Calculated properties

Y6SiAs2Te3 in No. 12
functional: r2SCAN+rVV10
volume of the conventional unit cell (Z = 2): 643.7 Å³
volume per atom: 26.82 Å³

rock-salt CdS in No. 225
functional: PET-OMat-S+D3(BJ) (machine-learned potential)
volume of the conventional unit cell (Z = 4): 159.7 Å³

TaNbO4 in Cmmm
functional: CHGNet 0.3.0 (machine-learned potential)
volume of the conventional unit cell: 146.0 Å³
number of atoms in the cell: 12

CdNi2TeO6 in No. 146
functional: r²SCAN
volume of the conventional unit cell (hexagonal axes, 30 atoms): 336.9 Å³

SrMg3SiN4 in No. 88
functional: HSE
volume of the conventional unit cell (Z = 16): 1790 Å³
volume per atom: 12.43 Å³

Au6SnGe in No. 25
functional: GGA-PBE
volume of the conventional unit cell: 152.0 Å³
number of formula units Z: 1
volume per atom: 19.00 Å³

V2OF5 in No. 1
functional: r2SCAN+U
volume of the conventional unit cell (Z = 4): 402.2 Å³

Zr3C2N in I4/mmm
functional: r²SCAN
volume of the conventional unit cell (Z = 2): 152.9 Å³

ScIr4In4 in No. 164
functional: r²SCAN
volume of the conventional unit cell (Z = 3): 491.7 Å³

Mg6La2Ge3 in P-62m
functional: GGA-PBEsol
volume of the conventional unit cell: 252.1 Å³
number of atoms in the cell: 11

WMo3Te8 in No. 25
functional: rev-vdW-DF2
volume of the conventional unit cell: 307.7 Å³
number of atoms in the cell: 12
volume per atom: 25.64 Å³

Cu2InAl3 in No. 42
functional: GGA-PBEsol
volume of the conventional unit cell: 376.9 Å³
number of formula units Z: 4

NdAgS2 in No. 166
functional: r2SCAN+rVV10
volume of the conventional unit cell (hexagonal axes, 12 atoms): 267.6 Å³
volume per atom: 22.30 Å³

Ti9GeO20 in C2/m
functional: r²SCAN
volume of the conventional unit cell: 618.0 Å³
number of atoms in the cell: 60
volume per atom: 10.30 Å³

TaPd5 in No. 65
functional: HSE
volume of the conventional unit cell (Z = 2): 181.7 Å³
volume per atom: 15.14 Å³

Al3P2As in No. 119
functional: Hartree-Fock
volume of the conventional unit cell (12 atoms): 261.2 Å³
volume per atom: 21.77 Å³